Computed values

tetragonal NaCr2AmO8 (I-4m2) | r2SCAN | volume 14 Å³/atom
orthorhombic Ba4Pd2Si21 (Ama2) | r2SCAN | volume 21 Å³/atom
monoclinic Al2O3(100) covered by tetragonal PaAs2(001) | r2SCAN+rVV10 | shortest interatomic distance across the interface 3.18 Å | interface dipole barrier -0.143 eV
monoclinic molybdenum pentafluoride (MoF5) (C2/c), Ar_{i}^0, supercell of 36 atoms | r2SCAN | total magnetic moment per cell 6 μB | largest atomic spin magnetic moment 1.072 μB
Rb2CuRhCl6 (Fm-3m) | r2SCAN + spin-orbit coupling | hole-band spin splitting 0.00 meV | k-linear spin-splitting coefficient of the valence band 0.00 eV Å | spin-orbit-induced spin splitting in the conduction band 0.00 meV | CB spin-splitting coefficient α 0.00 eV Å
cubic Dy4FeGa12 (Im-3m) | r2SCAN | K0 84 GPa
YPdGa (P-62m) | r2SCAN | ΔEf -0.9 eV atom⁻¹
rhombohedral CsNpBr6 (R-3m) | r2SCAN+U | number of electrons in occupied 5p states per Cs atom 6.0 | mean energy of the filled cesium 5p states measured from the valence band edge -6.90 eV | number of electrons in occupied 6d states per Np atom 2.4 | number of electrons in occupied 5f states per Np atom 3.8 | mean energy of the filled neptunium 5f states measured from the valence band edge -1.40 eV | number of electrons in occupied 4p states per Br atom 5.2
tetragonal K2CdFeF6 (I4/mmm) | r2SCAN+U shifted to the HSE06 gap | calculated E_onset − Eg 2.77 eV | photon energy at which the direct absorption coefficient reaches 10 μm⁻¹ 6.05 eV | coefficient of direct absorption for 589 nm light 0.00 per μm | ideal solar conversion efficiency of a 0.5 micron thick PV cell without phonon-assisted absorption 0.0 %
tetragonal Pb4SnS3Se2 (I4/mmm), +2% [110] uniaxial strain | HSE06 | volume 28 Å³/atom
Ce(NH3)3Cl3 (P-1) | r2SCAN+rVV10 | energy offset ΔE to the next same-spin valence band 0.08 eV | energy offset to the valence-band maximum of the other spin channel 2.95 eV
tetragonal Rb2NaHoF6 (I4/m), valence-band holes | HSE06 (remark: The holes are so heavy that they may hop rather than move in bands, which the calculation assumes) | Seebeck coefficient S at T = 900 K and doping concentration 1e+18 cm⁻³ 924 μV K⁻¹ | Seebeck coefficient S at T = 900 K and doping concentration 1e+19 cm⁻³ 726 μV K⁻¹ | Seebeck coefficient S at T = 900 K and doping concentration 1e+20 cm⁻³ 528 μV K⁻¹ | Seebeck coefficient S at T = 900 K and doping concentration 1e+21 cm⁻³ 329 μV K⁻¹